Gd2 O7 W2 (I41/a)
functional: r2SCAN+U
volume: 13 Å³ per atom

Br2 Cs1 I1 (R-3m)
functional: HSE06
lowest optical phonon at the zone centre (negative if imaginary): 30.75 cm⁻¹

Bi1 Np3 Rb4 S8 (R-3m)
functional: r2SCAN+rVV10
energy above hull: 0.0 meV/atom
cohesive energy: 4.51 eV/atom
density: 5.51 g/cm³
formation energy with spin-orbit coupling: -1.623 eV/atom

Ba1 Ge2 Pt1 Rh1 (I-4m2)
functional: r2SCAN
field gradient Vzz (Ba): -9.23 ×10²¹ V/m²
field gradient's asymmetry (Ba): 0.00
quadrupole coupling size (Ba): 52.6 MHz
highest NQR line (Ba): 26.3 MHz
field gradient's asymmetry (Rh): 0.00

Zr3AsN (Cmcm)
functional: r2SCAN
mean Bader basin volume (Zr): 15.5 Å³
mean Bader basin volume (As): 24.2 Å³
mean Bader basin volume (N): 12.7 Å³

In3 Ru1 (P42/mnm), (100) face, 7.0 Å slab
functional: PBEsol
work function: 4.1 eV

MgIr2Sn2 (Pmmn)
functional: HSE06
computed band gap: 0.0 eV

Ta1.25Nb3.75Si3 (I4/mcm), statistically disordered mixed crystal
functional: r2SCAN
volume: 16 Å³ per atom

Au1 Cu1 Ir1 Mg3 Y3 (P-6)
functional: r2SCAN
nearest neighbours (Mg–Cu): 2.69 Å
nearest neighbours (Mg–Au): 2.90 Å
nearest neighbours (Mg–Ir): 2.91 Å
nearest neighbours (Y–Ir): 2.91 Å

Sr2Zn3Ge (Fmmm)
functional: r2SCAN
states at the Fermi level per eV per atom of its element (Sr 4d): 0.53
states at the Fermi level per eV per atom of its element (Zn 3d): 0.006
states at the Fermi level per eV per atom of its element (Ge 4s): 0.020
states at the Fermi level per eV per atom of its element (Ge 4p): 0.42

Ca2Y3Se6 (C2/m)
functional: r2SCAN+rVV10
permittivity at 633 nm (ε1): 4.7
permittivity at 633 nm (ε2): 0.28

SmSI-type HfNCl
functional: r2SCAN+rVV10
formation energy: -2.2 eV per atom